Task: estimate the PBE result for Cs2Cu2Cl3I3 (space group Cm).
Answer: unit cell volume 724.4 Å³ and number of atoms in the cell 20